Calculations on ZnVO2 (R-3m) with r2SCAN meta-GGA yield a formation energy from the elements of -1.9 eV per atom.